Zn2CuPdBa4 in P-6m2 was studied in vdW-DF2, where its volume of the unit cell equals 314.5 Å³, its number of atoms in the cell equals 8 and its volume per atom equals 39.31 Å³.

Within r²SCAN+rVV10, orthorhombic potassium perchlorate is found to have a volume of the unit cell of 343.4 Å³, a number of formula units Z of 4 and a volume per atom of 14.31 Å³.

Ag5CsTe3 in P42/mnm was studied in HSEsol, where its volume of the unit cell (36 atoms) equals 964.4 Å³.

Within DFT (r2SCAN), ZnRhHf2 in P4/mmm is found to have a volume of the unit cell (4 atoms) of 69.87 Å³ and a volume per atom of 17.47 Å³.

Within DFT (PBEsol), Os4GeSi3 in P4/mmm is found to have a volume of the unit cell of 103.4 Å³, a number of formula units Z of 1 and a volume per atom of 12.93 Å³.

Zn2Ge3 in C2/m was studied in optB86b-vdW, where its volume of the unit cell (Z = 2) equals 181.6 Å³ and its volume per atom equals 18.16 Å³.

Within DFT (PBEsol), Al2YScO6 in P-3m1 is found to have a volume of the unit cell (Z = 1) of 110.0 Å³ and a volume per atom of 11.00 Å³.

Ge3As2P in C2/m was studied in MACE-MPA-0+D3(BJ) (machine-learned potential), where its volume of the unit cell equals 533.3 Å³, its number of formula units Z equals 4 and its volume per atom equals 22.22 Å³.

bismuth oxysulfide (Bi2O2S) in I4/mmm was studied in r²SCAN+D4, where its volume of the unit cell (Z = 2) equals 175.5 Å³ and its volume per atom equals 17.55 Å³.

K2PdSb2 in Cmcm was studied in DFT (r2SCAN), where its volume of the unit cell (20 atoms) equals 694.6 Å³.

Within DFT-LDA, AgCa in Cmcm is found to have a volume of the unit cell of 197.4 Å³, a number of formula units Z of 4 and a volume per atom of 24.68 Å³.

Within DFT (PBEsol), GaTlO2 in Ima2 is found to have a volume of the unit cell of 247.5 Å³ and a number of formula units Z of 4.